Calculated properties

Within the study of a defect in DD-RSH-CAM (on r²SCAN+rVV10's structures), a H interstitial (H_i) in K3TlNbO3F3 [No. 39] is found to have a DD-RSH-CAM acceptor ionisation energy of the defect, measured from the valence band edge of 4.24 eV, a DD-RSH-CAM depth of the defect's deepest level from the nearer band edge of 0.74 eV and a depth of the hydrogen interstitial donor level below the conduction band edge, from DD-RSH-CAM of 0.74 eV.